Calculated properties

[r2SCAN meta-GGA] Sr2Fe2O5 (Pbam): Neel temperature = 782 K, mean field temperature = 1160 K, Curie Weiss temperature = -1150 K, magnon bandwidth = 132 meV, fastest magnon speed = 48 km/s, slowest magnon speed = 39 km/s; vs expt.: Sr2Fe2O5 (brownmillerite, Ima2): Néel temperature = 700 K (approximate)
[r2SCAN meta-GGA] CuPd2Ti3 (Cmmm): Neel temperature = 115 K, mean field temperature = 298 K, magnon bandwidth = 551 meV
[r2SCAN+U] TaInMnO6 (P42nm): Neel temperature = 24 K, mean field temperature = 31 K, Curie Weiss temperature = 8.8 K, magnon bandwidth = 7.4 meV, fastest magnon speed = 1.5 km/s
[r2SCAN+U] NaNiCO7S (P21): Neel temperature = 15 K, mean field temperature = 40 K, Curie Weiss temperature = -23 K, magnon bandwidth = 26 meV, fastest magnon speed = 16 km/s
[r2SCAN meta-GGA] ZnV4C2Sb (P-6m2): Neel temperature = 136 K, mean field temperature = 252 K, magnon bandwidth = 324 meV, fastest magnon speed = 65 km/s, slowest magnon speed = 44 km/s
[r2SCAN+U] WFeZn2O6 (P21/c): Neel temperature = 16 K, mean field temperature = 20 K, Curie Weiss temperature = -21 K, magnon bandwidth = 2.9 meV, fastest magnon speed = 1.8 km/s, slowest magnon speed = 1.3 km/s
[r2SCAN meta-GGA] CoGeOSe (Pca21): Neel temperature = 123 K, mean field temperature = 250 K, Curie Weiss temperature = -487 K, magnon bandwidth = 56 meV, fastest magnon speed = 29 km/s
[r2SCAN+U] BaFe2(P2O7)F2 (Pmmn): Neel temperature = 5.9 K, mean field temperature = 11 K, Curie Weiss temperature = 1.9 K, magnon bandwidth = 2.2 meV, fastest magnon speed = 0.47 km/s, slowest magnon speed = 0.07 km/s
[r2SCAN+U+rVV10] Sn2CrBaF8 (P-1): Neel temperature = 3.8 K, mean field temperature = 7.4 K, Curie Weiss temperature = -1.4 K, magnon bandwidth = 1.3 meV, fastest magnon speed = 0.44 km/s, slowest magnon speed = 0.09 km/s
[r2SCAN+U] V3NiO8 (C2): Neel temperature = 12 K, mean field temperature = 21 K, Curie Weiss temperature = -27 K, magnon bandwidth = 9.6 meV, fastest magnon speed = 5.5 km/s, slowest magnon speed = 0.70 km/s
[r2SCAN meta-GGA] Pt3FeLa2Si4 (P-4m2): Neel temperature = 217 K, mean field temperature = 372 K, magnon bandwidth = 81 meV